First-principles data

rhombohedral AgIrF6 (R-3) by r2SCAN+rVV10 → density ρ 6.31 g/cm^3, cohesive energy (E_coh) 3.62 eV per atom, Fermi-level density of states 0.414 per eV per atom